r2SCAN0+SOC gives As4 Be1 Cd1 Ge2 (space group I-42m, No. 121) a volume of the unit cell of 350.2 Å³ and a number of formula units Z of 2.